With DFT-r2SCAN, we obtain for Fr3YF6 (I4/m) a ρ_calc of 5.836 g/cc, a mean nearest-neighbor separation of 2.441 angstrom, a cell length a of 6.951 angstrom, a lattice parameter c of 10.27 angstrom and an average nearest-neighbor distance at the 6-coordinate Y site of 2.177 angstrom. With DFT-r2SCAN, we obtain for Ni6Ir (P6_3/m) a ρ_calc of 11.55 g/cc, a signed distance to the hull of all other phases (positive above) of 33 meV atom⁻¹, an E_coh of 4.98 eV/atom and a DOS at the Fermi level of 1.08 per eV per atom. With r2SCAN+rVV10, we obtain for TbO(NO3) (Aem2) a ρ_calc of 5.45 g/cc and a signed distance to the hull of all other phases (positive above) of 2 meV atom⁻¹. With r2SCAN+rVV10, we obtain for amorphous Si-Al-Ca-O (cation ratio Si:Al:Ca = 58:33:9) (remark: a learned potential made the glass) a density d of 2.53 g/cc. Calculations on MgBeSi2P4 (I-4) with DFT-r2SCAN yield a ρ_calc of 2.36 g/cc, a signed distance to the hull of all other phases (positive above) of 54 meV atom⁻¹ and an E_coh of 3.98 eV/atom. Calculations on BiTeSe (C2/m) with r2SCAN+D4 yield a ρ_calc of 6.92 g/cc and a signed distance to the hull of all other phases (positive above) of 48 meV atom⁻¹. Calculations on AgScV2Te4 (P2_1/m) with DFT-r2SCAN yield a ρ_calc of 6.21 g/cc, a signed distance to the hull of all other phases (positive above) of 33 meV atom⁻¹ and an E_coh of 3.92 eV/atom. Calculations on Sr3Be2O5 (P2_1/c) with DFT-r2SCAN yield a ρ_calc of 4.31 g/cc, a signed distance to the hull of all other phases (positive above) of 1 meV atom⁻¹ and an E_coh of 5.69 eV/atom. Calculations on amorphous indium-antimony-selenium (20 at.% In, 48 at.% Sb and 32 at.% Se) with r2SCAN+rVV10 (remark: a learned potential made the glass) yield a volumetric mass density of 5.908 g/cc, a tensile modulus of 32.529 GPa, a mean coordination number (MCN) of 3.280, an average bond length d_avg of 2.803 angstrom and a formation energy per atom (E_form) of -0.174 eV/atom. Calculations on CaLa2Cu6 (P6/mmm) with DFT-r2SCAN yield a ρ_calc of 6.36 g/cc, a signed distance to the hull of all other phases (positive above) of 19 meV atom⁻¹, an E_coh of 3.85 eV/atom and a DOS at the Fermi level of 0.60 per eV per atom. With OFR2, we obtain for Ni7RhAs7Se8S (P1) a ρ_calc of 7.19 g/cc and a DOS at the Fermi level of 0.56 per eV per atom. Calculations on amorphous Ti-La-Hf-O (cation ratio Ti:La:Hf = 71:17:12) with r2SCAN+rVV10 (remark: a learned potential made the glass) yield a volumetric mass density of 5.169 g/cc, a tensile modulus of 109.927 GPa, an average number of nearest neighbors per cation of 6.188, an average bond length d_avg of 2.097 angstrom and a formation energy per atom (E_form) of -3.467 eV/atom. With DFT-r2SCAN, we obtain for V3Ni20P6 (Fm-3m) a ρ_calc of 7.67 g/cc, a signed distance to the hull of all other phases (positive above) of 52 meV atom⁻¹, an E_coh of 4.79 eV/atom and a DOS at the Fermi level of 0.41 per eV per atom. Calculations on Ba6MgAg (I4/mmm) with DFT-r2SCAN yield a ρ_calc of 3.79 g/cc. With r2SCAN+rVV10, we obtain for Sc2TeS2 (Immm) a ρ_calc of 3.77 g/cc, a signed distance to the hull of all other phases (positive above) of 25 meV atom⁻¹ and an E_coh of 5.35 eV/atom. Calculations on NO3Br (P21/m) with rev-vdW-DF2 yield a ρ_calc of 2.61 g/cc and a signed distance to the hull of all other phases (positive above) of 69 meV atom⁻¹. Calculations on AgCu2PS4 (Pmn2_1) with DFT-r2SCAN yield a ρ_calc of 4.45 g/cc, a signed distance to the hull of all other phases (positive above) of -2 meV atom⁻¹ and an E_coh of 3.56 eV/atom. With r2SCAN+U, we obtain for Hg2WO4 (C2/c) a ρ_calc of 9.40 g/cc and a signed distance to the hull of all other phases (positive above) of -28 meV atom⁻¹. With DFT-r2SCAN, we obtain for TaGe2 (P6_222) a ρ_calc of 11.26 g/cc, a signed distance to the hull of all other phases (positive above) of 26 meV atom⁻¹, an E_coh of 5.44 eV/atom and a DOS at the Fermi level of 0.39 per eV per atom. As measured, it has a density of 11.392 g/cm³ (CrSi2 type, X-ray density). With DFT-r2SCAN, we obtain for Cs8AlO4 (I-42m) a ρ_calc of 2.78 g/cc, a signed distance to the hull of all other phases (positive above) of 76 meV atom⁻¹, an E_coh of 2.92 eV/atom and a DOS at the Fermi level of 0.31 per eV per atom. Calculations on SrAuO2 (R-3m) with DFT-r2SCAN yield a ρ_calc of 6.609 g/cc, a mean nearest-neighbor separation of 2.061 angstrom and an average bond length from Sr to its 6 closest atoms of 2.507 angstrom. Calculations on Ti3C2Bi (P6_3/mmc) with r2SCAN+rVV10 yield a ρ_calc of 7.55 g/cc, a signed distance to the hull of all other phases (positive above) of 44 meV atom⁻¹, an E_coh of 6.21 eV/atom and a DOS at the Fermi level of 0.48 per eV per atom. Calculations on Ta6Fe16Ge7 (Fm-3m) with DFT-r2SCAN yield a ρ_calc of 10.71 g/cc, a signed distance to the hull of all other phases (positive above) of 106 meV atom⁻¹, an E_coh of 5.24 eV/atom and a DOS at the Fermi level of 0.61 per eV per atom. Calculations on CsVN2 (Fd-3m) with r2SCAN+rVV10 yield a ρ_calc of 4.93 g/cc, a signed distance to the hull of all other phases (positive above) of -195 meV atom⁻¹ and an E_coh of 4.84 eV/atom.